DFT results

Within SevenNet-0 (machine-learned potential), MgIn2GeN4 (Pm) is found to have an average volume per atom of 14.2 Å³/atom.
Within PET-OMat-S (machine-learned potential), D019 Fe3Ga (biaxial ε∥ = +0.8%, (10-10) plane) (remark: without LO-TO splitting) is found to have a highest Γ-point phonon frequency of 281 cm^-1.